Calculated properties

Calculations on intermetallic HfZr₂Fe₉ in R3̄m with r²SCAN yield a unit cell volume (hexagonal axes, 36 atoms) of 509.8 Å³ and a volume per atom of 14.16 Å³.
With HSE, we obtain for zirconium diselenide in P3̄m1 a unit cell volume (3 atoms) of 84.60 Å³ and a volume per atom of 28.20 Å³.
With HSE, we obtain for BeMg₂TeSeS in Cm a unit cell volume (24 atoms) of 573.1 Å³.
Calculations on Zr3C in Immm with r²SCAN yield a unit cell volume (8 atoms) of 154.6 Å³ and a volume per atom of 19.32 Å³.
With HSE, we obtain for BaAl4Sb2O12 in I4/m a unit cell volume (76 atoms) of 854.2 Å³.
With GGA-PBEsol, we obtain for CdInSbS in Cm a unit cell volume (Z = 2) of 238.0 Å³.
Calculations on mercury sulfide in Pa3̄ with HSEsol yield a unit cell volume of 358.7 Å³ and a number of atoms in the cell of 16.
With revPBE0, we obtain for Cd₃S₂Te in I4̄m2 a unit cell volume of 348.5 Å³ and a number of atoms in the cell of 12.
Calculations on ordered Mg₀.₅Zn₀.₅Se in R3m with MACE-MPA-0 (machine-learned potential) yield a unit cell volume (hexagonal axes, 12 atoms) of 305.7 Å³.
Calculations on Fe3Co4Ge in P4/mmm with r²SCAN yield a unit cell volume (8 atoms) of 92.40 Å³ and a volume per atom of 11.55 Å³.
Calculations on Ag₂ZnSiSSe₃ in P1 with HSE yield a unit cell volume of 187.8 Å³ and a number of formula units Z of 1.
Calculations on Cs₂CdZnF₆ (cesium cadmium zinc fluoride) in Fm3̄m with GAM yield a unit cell volume of 701.2 Å³ and a number of atoms in the cell of 40.